Bi₂Te₃(0001)/NaScO₂(10-14) was studied in r2SCAN+rVV10, where its work of separation per unit area equals 0.297 J/m2, its shortest film–substrate distance equals 3.28 Å and its interface dipole equals 0.235 eV.
Al₃B₂As₅ (R3m, rhombohedral) was studied in HSE06, where its calculated bandgap equals 1.3 eV.